{"compound": "Fe2LaSi", "space_group": "R-3m", "method": "PBEsol", "unit cell volume (hexagonal axes, Z = 3) [Å³]": 213.0}